DFT results

Within HSE, C14H18N2OS (P-1) is found to have a calculated minimum direct band gap of 4.34 eV and a calculated Eg (with SOC) of 4.24 eV.
Within r²SCAN+rVV10, BaSrBe2Cl8 (R-3) is found to have a zz component of the Ba electric-field-gradient tensor in its principal axis system of -4.73 ×10²¹ V/m², a ηQ(Ba) of 0.00, an abs(CQ) for Ba of 27.0 MHz, a highest Ba NQR frequency of 13.5 MHz, a zz component of the Sr electric-field-gradient tensor in its principal axis system of -1.45 ×10²¹ V/m² and a ηQ(Sr) of 0.00.
Within r²SCAN+SOC, Sn7GeO16 (Immm) is found to have an a-axis electrical conductivity per relaxation time σ/τ of the undoped material at 900 K of 0.00010 ×10¹⁸ per Ω m s, a σbb/τ at zero doping and T = 900 K of 9.9e-05 ×10¹⁸ per Ω m s and an intrinsic c-axis conductivity per unit relaxation time (σc/τ) at T = 900 K of 0.00012 ×10¹⁸ per Ω m s.
Within r²SCAN+rVV10, Cs2NbI5Br (I4mm) is found to have an unsigned on-site spin magnetic moment (Nb, w/ SOC) of 0.67 μB.
InBrCl4 (C2/c) was studied in r²SCAN+rVV10 shifted to the HSE06 gap, where its n(0) equals 1.84, its ε∞ equals 3.37, its real part of the complex refractive index at 589 nm equals 1.90, its birefringence Δn at long wavelengths equals 0.495, its optical birefringence at 589 nm equals 0.579 and its Abbe's number equals 19.
VCrP2 (P-3m1) was studied in r²SCAN, where its zz component of the V electric-field-gradient tensor in its principal axis system equals -2.58 ×10²¹ V/m², its ηQ(V) equals 0.49, its abs(CQ) for V equals 3.24 MHz, its highest V NQR frequency equals 0.678 MHz, its zz component of the Cr electric-field-gradient tensor in its principal axis system equals 3.46 ×10²¹ V/m² and its ηQ(Cr) equals 0.93.
Within r²SCAN, Li3SbO4 (P2/c) (at 300 K) is found to have a phonon frequency at which cumulative κ_lat reaches 50% of the total of 67 cm-1 and a phonon frequency at which cumulative κ_lat reaches 90% of the total of 187 cm-1.
Pb2PaMoO6 (C2/m) was studied in r²SCAN+U, where its energy offset ΔE to the next same-spin valence band equals 0.18 eV.
Cu10Al11SiO23(OH) (Pm) was studied in r²SCAN+U+rVV10, where its mass per unit volume equals 4.91 g cm⁻³ and its energy relative to competing phases equals 39 meV per atom.
Within r²SCAN, Ba3Pd2O7 (I4/mmm) is found to have an Im ε_inter at ħω = 3 eV of 2.9 and an Im ε_inter at ħω = 5 eV of 1.3.
IrAsSe (P213) was studied in r²SCAN, where its effective mass of electrons equals 1.10 m₀.
Within r²SCAN+rVV10, CdSn2O2BrCl (Cm) is found to have a zz component of the Cd electric-field-gradient tensor in its principal axis system of -7.31 ×10²¹ V/m², a ηQ(Cd) of 0.33, a zz component of the Br electric-field-gradient tensor in its principal axis system of 7.56 ×10²¹ V/m², a ηQ(Br) of 0.11, an abs(CQ) for Br of 56.4 MHz and a highest Br NQR frequency of 28.3 MHz.